Computed values

Task: estimate the DFT-r2SCAN result for Ti₄CrTc₅ (P4/mmm).
Answer: density of states at the Fermi energy 0.76 per eV per atom

Q: What does DFT-r2SCAN give for KSrBiTeO₆ (P-1)?
A: The heat of formation is -1.81 eV/atom.

Q: What does DFT-HSE06 give for Na(H₃PO₄)(HSO₄) (P2₁)?
A: The calculated direct gap Eg^dir is 7.85 eV and the calculated Eg (with SOC) is 7.85 eV.

Q: What does r2SCAN+rVV10 give for Fe₃Sb₂O₄Br₄ (Cmce)?
A: The interlayer sliding barrier is 9.07 meV/Å² and the barrier height for layer gliding (at the higher-barrier gap where there are two) is 9.07 meV/Å².

Q: What does r2SCAN shifted to the HSE06 gap give for KLiPu₂O₄ (Cmcm)?
A: The refractive index extrapolated to infinite wavelength is 2.13, the ε∞ is 4.52, the index of refraction n for 589 nm light is 2.43, the Δn(λ → ∞) is 0.282, the optical anisotropy Δn (589 nm) is 0.743 and the E_onset (direct absorption, α = 1/μm) is 2.27 eV.

Q: What does DFT-r2SCAN give for Mg₂MnSc₃S₈ (C2/m)?
A: The elastic stiffness C46 is 10.6 GPa.

Q: What does DFT-r2SCAN give for CoFe₂Se₄ (Cm)?
A: The elastic stiffness C11 is 110 GPa, the elastic stiffness C12 is 41.1 GPa, the elastic stiffness C13 is 39.2 GPa, the elastic stiffness C22 is 117 GPa, the elastic stiffness C23 is 37.6 GPa and the elastic stiffness C33 is 132 GPa.

Q: What does DFT-r2SCAN give for RbRuF6 (R-3m)?
A: The formation energy relative to the convex hull is 0.0 meV atom⁻¹, the E_coh is 3.93 eV/atom and the ρ_calc is 3.85 g/cm³.

Q: What does DFT-HSE06 give for a defect pair of an As-on-Ga antisite and substitutional Cu on the Ga site in zinc-blende GaAs (F-43m) (remark: at or just beyond a band edge in HSE06)?
A: The ε(−/2−) − Ev is 1.38 eV and the Ec − ε(−/2−) is -0.03 eV.

Q: What does DFT-r2SCAN give for Y₃AuAl₃ (C2/m)?
A: The nearest-neighbour bond length d(Au–Al) is 2.57 Å, the shortest Al–Al bond length is 2.61 Å and the nearest-neighbour bond length d(Y–Al) is 3.09 Å.

Q: What does HLE17 give for PbBi₂ZrO₆ (R3)?
A: The hole effective mass (harmonic mean over directions) is 1.080 m_e.

Task: estimate the r2SCAN+rVV10 with HSE06 band edges result for Fm-3m Cs2PbCl6(111) on R-3m GeSb2Te4(0001).
Answer: valence band offset Ev(Cs₂PbCl₆) − Ev(GeSb₂Te₄) -2.41 eV and conduction band offset Ec(Cs₂PbCl₆) − Ec(GeSb₂Te₄) -0.219 eV